Computed values

With r²SCAN+rVV10, we obtain for cubic GaSb(110) covered by cubic MgAg(100) (remark: this method failed a lab check: work of separation) a work of separation per unit area of 1.22 J m⁻².
Calculations on CaCu5-type ThIr$_{5}$(10-10) covered by hexagonal Ru(10-10) with r²SCAN+rVV10 yield a work of separation per unit area of 5.45 J m⁻², a shortest film–substrate distance of 2.66 angstrom and a work function difference (Ru minus ThIr$_{5}$) of -0.73 eV.
Calculations on tetragonal MoO$_{2}$(100) covered by tetragonal HfSiS(001), fit 3 with r²SCAN+rVV10 yield a work of separation per unit area of 0.316 J m⁻², a shortest film–substrate distance of 3.02 angstrom and a work function difference (HfSiS minus MoO$_{2}$) of -1.45 eV.
Calculations on tetragonal SrAu$_{2}$O$_{4}$(110) covered by fcc Au(111) with r²SCAN+rVV10 (remark: this method failed a lab check: work of separation) yield a work of separation per unit area of 1.21 J m⁻².
With r²SCAN+rVV10, we obtain for monoclinic ScAl$_{3}$N$_{4}$(010) [wurtzite (11-20)] covered by cubic SrTiO$_{3}$(110) a work of separation per unit area of 1.94 J m⁻², a shortest film–substrate distance of 1.75 angstrom and a dipole potential step across the interface of 0.233 eV.
With r²SCAN+rVV10, we obtain for cubic ScPt(110) covered by bcc Na(110) a work of separation per unit area of 1.10 J m⁻², a shortest film–substrate distance of 2.86 angstrom and a work function difference (Na minus ScPt) of -0.695 eV.
With r²SCAN+rVV10, we obtain for P-3m1 Ni2In3(0001) on Fm-3m Cu(111) a work of separation per unit area of 2.27 J m⁻², a shortest film–substrate distance of 2.56 angstrom and a work function difference (Ni$_{2}$In$_{3}$ minus Cu) of -0.598 eV.
With r²SCAN+rVV10, we obtain for P213 CoSi(100) on I4/mmm Pt2Si(100) a work of separation per unit area of 2.98 J m⁻², a shortest film–substrate distance of 2.22 angstrom and a work function difference (CoSi minus Pt$_{2}$Si) of -0.71 eV.